DFT results

## ThIr2P2 (P3_121)
DFT-PBE results
unit cell volume (15 atoms): 280.9 Å³

## Ga5AsN6 (Cmc21)
r2SCAN+rVV10 results
unit cell volume: 583.2 Å³
number of atoms in the cell: 48
volume per atom: 12.15 Å³

## Sr3Y2Ge3O12 (Ia-3d)
DFT-r2SCAN results
volume of the conventional unit cell: 2254 Å³
number of atoms in the cell: 160

## AgCuHgZrS4 (I-4)
PET-OMAD-S (machine-learned potential) results
unit cell volume (Z = 2): 353.0 Å³